Calculations on InAlSbP (space group Pmm2) with DFT-PBEsol yield a unit-cell volume of 107.5 Å³, a number of formula units Z of 1 and a volume per atom of 26.86 Å³.
With rev-vdW-DF2, we obtain for Cu<sub>2</sub>HgPbTe<sub>4</sub> (space group I-42m) a unit-cell volume of 502.7 Å³ and a number of formula units Z of 2.
With DFT-PBEsol, we obtain for Ge<sub>3</sub>Hf<sub>3</sub>N<sub>8</sub> (space group R-3m) a unit-cell volume (hexagonal axes) of 488.4 Å³ and a number of atoms in the cell of 42.
With SCAN, we obtain for CaMgZn (space group I4mm) a unit-cell volume (6 atoms) of 142.8 Å³.